{"formula": "stannite-type GaZn2CuS4", "xc": "the study of doping limits (r²SCAN, against HSE06's band edges)", "n-type doping limit below the conduction-band bottom [eV]": 0.83, "p-type doping limit above the valence-band top [eV]": 0.37, "lower doping limit [eV]": 0.37}